{"formula": "hexagonal Hf6PtAl2", "sg": "P-62m, No. 189", "xc": "rSCAN", "calculated energy band gap [eV]": 0.00}
{"formula": "BaSrSi4O4N4", "sg": "P1", "xc": "r²SCAN", "calculated energy band gap [eV]": 4.91}
{"formula": "monoclinic BeP2", "sg": "P21/c, No. 14", "case": "at 5 GPa", "xc": "HSE06", "calculated energy band gap [eV]": 1.66}
{"formula": "rhombohedral LiAuF2", "sg": "R-3m, No. 166", "xc": "HSE06", "calculated energy band gap [eV]": 2.17}
{"formula": "orthorhombic SrAu2SnSe4", "sg": "I222, No. 23", "xc": "HSE06", "calculated energy band gap [eV]": 1.31}
{"formula": "tetragonal CrPt6In", "sg": "P4/mmm, No. 123", "xc": "r²SCAN", "calculated energy band gap [eV]": 0.00}
{"formula": "orthorhombic WRhO4", "sg": "Cmmm, No. 65", "case": "at the lattice parameters of WCrO4", "xc": "GGA-PBEsol", "remark": "doubtful", "calculated energy band gap [eV]": 0.00}
{"formula": "CsScP2Se2S5", "sg": "C2", "xc": "HSE06", "calculated energy band gap [eV]": 2.65}
{"formula": "cubic In4Sb3P", "sg": "P-43m, No. 215", "xc": "HSE06", "calculated energy band gap [eV]": 0.38}
{"formula": "tetragonal Ba2CuO2F2", "sg": "I4/mmm, No. 139", "case": "at 8 GPa", "xc": "TM", "calculated energy band gap [eV]": 0.00}
{"formula": "Ti2GeO2", "sg": "Pmmn", "xc": "r²SCAN", "calculated energy band gap [eV]": 0.00}
{"formula": "Zr4B2SbS", "sg": "P-6m2", "xc": "HSE06", "calculated energy band gap [eV]": 0.00}